DFT results

L12 ThRh$_{3}$ / DFT (PBEsol) / unit-cell volume (4 atoms) 67.32 Å³
Cs1 K1 O14 Si4 U2 (Amm2) / DFT (r2SCAN) / unit-cell volume 736.6 Å³ / number of formula units Z 2 / volume per atom 16.74 Å³
Cu2 Ga1 Rh1 (P4/mmm) / MACE-MPA-0 (machine-learned potential) / unit-cell volume 52.84 Å³ / number of formula units Z 1 / volume per atom 13.21 Å³
La1 Mg3 Sc2 (P4/mmm) / rMS-RPBEl / unit-cell volume (Z = 1) 158.3 Å³
CuAlF4 (Cmmm) / DFT (PBE) / unit-cell volume 160.8 Å³ / number of formula units Z 2
Mg1 O4 Sn1 Zr1 (P2$_{1}$/c) / r2SCAN+rVV10 / unit-cell volume (Z = 8) 756.0 Å³ / volume per atom 13.50 Å³
rhombohedral NiS / HSE06+D3 (remark: D3 may have made this false) / unit-cell volume (hexagonal axes) 254.7 Å³ / number of atoms in the cell 18 / volume per atom 14.15 Å³
Co2 Rh1 Sn1 (P4/mmm) / MACE-MPA-0 (machine-learned potential) / unit-cell volume 55.87 Å³ / number of formula units Z 1
C$_{18}$H$_{14}$ClNO$_{2}$ (P2$_{1}$) / r2SCAN+rVV10 / unit-cell volume (Z = 2) 721.4 Å³
C1 K4 N4 Si1 (C2/m) / DFT (r2SCAN) / unit-cell volume 399.8 Å³ / number of atoms in the cell 20
KHg2InSe4 (I222) / hybrid DFT (HSE06) / unit-cell volume 519.6 Å³ / number of formula units Z 2
CoCuAl2 (P2/m) / DFT (PBE) / unit-cell volume 51.49 Å³ / number of formula units Z 1